We ran r2SCAN on TaRu3P2 (space group Pmc21, orthorhombic) and found that its theoretical energy gap is 0.0 eV.
When a two-dimensional structure of TaWSe4 (space group Pmma, orthorhombic) (2L) is calculated with r2SCAN, the theoretical energy gap is 0.0 eV.
We ran r2SCANh on arcanite (K2SO4) and found that its theoretical energy gap is 7.2 eV.
When Cu2HgMnSe4 (space group I-42m, tetragonal) is calculated with r2SCAN, the theoretical energy gap is 0.0 eV.
When Re(NH3)2O(OH)2·2H2O (space group P21/c, monoclinic) is calculated with HSE06, the theoretical energy gap is 2.0 eV.
When SrCrN3 (space group P21/m, monoclinic) is calculated with HSE06, the theoretical energy gap is 0.0 eV.
We ran r2SCAN+rVV10 on švenekite (CaH4As2O8) and found that its theoretical energy gap is 4.8 eV.
When CsRb2ScP2O8 (space group P-3m1, trigonal) is calculated with HSE06, the theoretical energy gap is 6.2 eV.
We ran r2SCAN on Y2CoNi3Si4 (space group P-4m2, tetragonal) and found that its theoretical energy gap is 0.0 eV.
We ran HSE06 on SrSnF4 (space group P4/nmm, tetragonal) and found that its theoretical energy gap is 4.3 eV.
We ran HSE06 on ordered Cd0.8Zn0.2F2 (space group R-3m, rhombohedral) and found that its theoretical energy gap is 5.0 eV.
We ran HSE06 on KNaZnS2 (space group C2/c) and found that its theoretical energy gap is 3.5 eV.